DFT results

Compound, Symmetry, System, Method, Remark, Result
CuAuS4, P2/c, at 300 K, r²SCAN, -, lattice thermal conductivity 6.8 W/(m K); isotopically pure lattice thermal conductivity 6.8 W/(m K); lattice thermal conductivity in 100 nm grains 3.4 W/(m K); lattice thermal diffusivity 3.5 mm²/s; isochoric heat capacity 1.95 MJ/(m³ K); heat capacity weighted anharmonic linewidth percent of frequency 2.2
aluminium selenide (Al2Se3), Imm2, at 300 K, r2SCAN+rVV10, -, lattice thermal conductivity (a) 16 W/(m K); lattice thermal conductivity (b) 7.5 W/(m K); lattice thermal conductivity (c) 6.9 W/(m K)
ZrVO4, P2/c, at 600 K, r2SCAN+U, -, lattice thermal conductivity 4.6 W/(m K); isotopically pure lattice thermal conductivity 4.6 W/(m K); lattice thermal conductivity in 100 nm grains 3.9 W/(m K); lattice thermal diffusivity 1.3 mm²/s; isochoric heat capacity 3.64 MJ/(m³ K); heat capacity weighted anharmonic linewidth percent of frequency 4.0
CuGa5Te8, P-42m, at 300 K, r2SCAN+rVV10, -, lattice thermal conductivity (a) 5.1 W/(m K); lattice thermal conductivity (b) 5.1 W/(m K); lattice thermal conductivity (c) 4.0 W/(m K)
AgMnCrS4, Imma, at 600 K, r²SCAN, "metallic, and in good metals electrons carry most of the heat; the lattice part leaves out scattering by electrons, so may be too high", lattice thermal conductivity (a) 2.5 W/(m K); lattice thermal conductivity (b) 3.0 W/(m K); lattice thermal conductivity (c) 2.8 W/(m K)
strontium aluminosilicate (SrAl2Si2O8), P-3c1, at 300 K, r²SCAN, -, lattice thermal conductivity (a) 7.6 W/(m K); lattice thermal conductivity (b) 7.6 W/(m K); lattice thermal conductivity (c) 4.3 W/(m K)
MnSeS, R3m, at 600 K, r2SCAN+rVV10, -, lattice thermal conductivity 12 W/(m K); isotopically pure lattice thermal conductivity 12 W/(m K); lattice thermal conductivity in 100 nm grains 7.9 W/(m K); lattice thermal diffusivity 5.7 mm²/s; isochoric heat capacity 2.03 MJ/(m³ K); heat capacity weighted anharmonic linewidth percent of frequency 1.1
MgMnO3, R-3, at 300 K, r2SCAN+U, -, lattice thermal conductivity (a) 24 W/(m K); lattice thermal conductivity (b) 24 W/(m K); lattice thermal conductivity (c) 18 W/(m K)
distrontium diborate (Sr2B2O5), P2_1/c, at 300 K, r²SCAN, -, lattice thermal conductivity (a) 2.6 W/(m K); lattice thermal conductivity (b) 2.3 W/(m K); lattice thermal conductivity (c) 1.9 W/(m K)
MgNiCo3O8, R-3m, at 600 K, r2SCAN+U, -, lattice thermal conductivity 9.0 W/(m K); isotopically pure lattice thermal conductivity 9.0 W/(m K); lattice thermal conductivity in 100 nm grains 6.6 W/(m K); lattice thermal diffusivity 2.5 mm²/s; isochoric heat capacity 3.63 MJ/(m³ K); heat capacity weighted anharmonic linewidth percent of frequency 2.1
BiIn2IrO8, Cmmm, at 600 K, r²SCAN, -, lattice thermal conductivity 6.9 W/(m K); isotopically pure lattice thermal conductivity 6.9 W/(m K); lattice thermal conductivity in 100 nm grains 5.0 W/(m K); lattice thermal diffusivity 2.3 mm²/s; isochoric heat capacity 3.04 MJ/(m³ K); heat capacity weighted anharmonic linewidth percent of frequency 3.2
GaSiSe, R-3m, at 300 K, r2SCAN+rVV10, -, lattice thermal conductivity 25 W/(m K); isotopically pure lattice thermal conductivity 27 W/(m K); lattice thermal conductivity in 100 nm grains 11 W/(m K); lattice thermal diffusivity 15 mm²/s; isochoric heat capacity 1.59 MJ/(m³ K); heat capacity weighted anharmonic linewidth percent of frequency 0.59
RbLiO, Pnma, at 300 K, r²SCAN, -, lattice thermal conductivity (a) 1.2 W/(m K); lattice thermal conductivity (b) 5.6 W/(m K); lattice thermal conductivity (c) 0.73 W/(m K)
PbFe3(PO4)(SO4)(OH)6, R3m, at 300 K, r2SCAN+U, -, lattice thermal conductivity (a) 1.1 W/(m K); lattice thermal conductivity (b) 1.1 W/(m K); lattice thermal conductivity (c) 0.96 W/(m K)
orthorhombic perovskite calcium zirconium sulfide, -, at 300 K, r²SCAN, -, lattice thermal conductivity (a) 2.2 W/(m K); lattice thermal conductivity (b) 2.2 W/(m K); lattice thermal conductivity (c) 2.0 W/(m K)
KZnAs, P-6m2, at 300 K, r2SCAN+rVV10, -, lattice thermal conductivity 4.3 W/(m K); isotopically pure lattice thermal conductivity 4.4 W/(m K); lattice thermal conductivity in 100 nm grains 3.1 W/(m K); lattice thermal diffusivity 2.8 mm²/s; isochoric heat capacity 1.53 MJ/(m³ K); heat capacity weighted anharmonic linewidth percent of frequency 1.9